Computed values

When Ta3AlC2 (P63/mmc) is calculated with DFT-PBEsol, the cell volume V (Z = 2) is 156.5 Å³ and the volume per atom is 13.04 Å³. When tetragonal Ir5Al4Ge (P4/mmm, No. 123) is calculated with DFT (r2SCAN), the volume of the conventional unit cell (Z = 1) is 136.7 Å³ and the volume per atom is 13.67 Å³. When monoclinic NbPtS4 (P2/m, No. 10) is calculated with rev-vdW-DF2, the cell volume is 117.2 Å³ and the number of atoms in the cell is 6. When rhombohedral MgTe (R3m, No. 160) is calculated with DFT (LDA), the unit cell volume (hexagonal axes) is 595.3 Å³ and the number of formula units Z is 9. When gray tin (Sn) is calculated with DFT-PBE, the unit cell volume (8 atoms) is 294.9 Å³. We ran DFT (r2SCAN) on hexagonal Pd2Al (P63/mmc, No. 194) and found that its conventional cell volume is 86.93 Å³ and its number of atoms in the cell is 6. When chalcopyrite CuAlS2 (I-42d) is calculated with MACE-MPA-0 (machine-learned potential), the unit cell volume (Z = 4) is 301.2 Å³. When Cr2Ga2S5 (P63/mmc) is calculated with rev-vdW-DF2, the conventional cell volume is 332.2 Å³ and the number of formula units Z is 2. When tetragonal ThSb2 (P4/nmm, No. 129) is calculated with r2SCAN+rVV10, the cell volume V is 176.8 Å³, the number of atoms in the cell is 6 and the volume per atom is 29.46 Å³. We ran DFT (r2SCAN) on monoclinic Ag4Au3Ga2 (C2/m, No. 12) and found that its conventional cell volume (Z = 2) is 306.4 Å³. We ran GFN1-xTB (tight binding) on MoNbS4 (Amm2) (remark: doubtful: it relaxed to a cell whose proportions differ from the given one's by over 8%) and found that its volume of the unit cell (Z = 2) is 204.4 Å³. When Zr9Pt11 (I4/m) is calculated with DFT (r2SCAN), the volume of the unit cell is 741.6 Å³ and the number of formula units Z is 2. We ran DFT (r2SCAN) on CuAsTe (Pnma) and found that its unit cell volume is 296.5 Å³, its number of atoms in the cell is 12 and its volume per atom is 24.71 Å³. When rhombohedral Ru4GeSi3 (R3, No. 146) is calculated with DFT (LDA), the cell volume V (hexagonal axes) is 311.5 Å³, the number of atoms in the cell is 24 and the volume per atom is 12.98 Å³. When tetragonal Sr4TiV2O10 (I4/mmm, No. 139) is calculated with PBE+U, the conventional cell volume (Z = 2) is 437.9 Å³ and the volume per atom is 12.88 Å³. When Y3BSe6 (Cmc21) is calculated with r2SCAN+rVV10, the unit cell volume is 975.2 Å³ and the number of atoms in the cell is 40.